DFT results

| Crystal | Space group | Functional | Remark | Heat of formation [eV per atom] | observed |
|---|---|---|---|---|---|
| GaLaOSe2 | P4/nmm, no. 129 | DFT (r2SCAN) | - | -2.00 | - |
| LaTaGe3 | P63/mmc | DFT (r2SCAN) | - | -0.61 | - |
| AlZr3S | Cmcm, no. 63 | DFT (r2SCAN) | - | -1.00 | - |
| Zn2Ag4CaSr5 | C2/m, no. 12 | BEEF-vdW | doubtful: it includes the strain energy of another functional's geometry | -0.27 | - |
| Ca4Pd2Cu | Cm | DFT (r2SCAN) | - | -0.42 | - |
| CuCs5Sb2 | R-3m, no. 166 | DFT (PBEsol) | - | -0.36 | - |
| Ag4Mo5O17 | P-1 | hybrid DFT (HSE06) | - | -1.49 | - |
| CuMg3CaSe5 | Imm2, no. 44 | DFT (r2SCAN) | - | -1.27 | - |
| Mo2Ti2N3 | I4/mmm, no. 139 | hybrid DFT (HSE06) | doubtful: it includes the strain energy of another functional's geometry | -1.11 | - |
| Ti2C | R-3m, no. 166 | DFT (r2SCAN) | - | -0.73 | - |
| SnNbTiHf | P4mm, no. 99 | DFT (r2SCAN) | - | -0.28 | - |
| ZnGa5O8 | F-43m | DFT (r2SCAN) | - | -1.90 | - |
| Ni10Mg13O24 | P-1, no. 2 | r2SCAN+U | - | -2.21 | - |
| SnGe5N8 | F-43m, no. 216 | BEEF-vdW | - | 0.18 | - |
| In2RuY | Cmcm, no. 63 | DFT (r2SCAN) | - | -0.43 | - |
| monoclinic GaTe | C2/m, no. 12 | AM05 | it relaxed far from the starting structure | -0.34 | formation enthalpy -78 kJ/mol, or -0.40421 eV/atom (298 K, calorimetry) |
| HfCa2GeO6 | P21/c, no. 14 | DFT (r2SCAN) | - | -3.08 | - |
| Pd4La2As3Te | P-4m2, no. 115 | PET-OMAD-S (machine-learned potential) | doubtful: it relaxed to a cell whose proportions differ from the given one's by over 8% | -0.90 | - |
| Al5PAs4 | Imm2, no. 44 | WC | - | -0.50 | - |
| Cu2ZnSiS4 | Pmn21 | DFT (PBE) | - | -0.56 | - |
| MnTi7Ge4 | C2/m, no. 12 | DFT (LDA) | doubtful: it includes the strain energy of another functional's geometry | -0.65 | - |
| SrCaGa4O8 | Imm2 | DFT (r2SCAN) | - | -2.45 | - |
| Pt9PdCo2 | P4/mmm, no. 123 | DFT (r2SCAN) | - | -0.11 | - |
| Nb5Ta | C2/m | PET-OMAD-S (machine-learned potential) | - | 0.00 | - |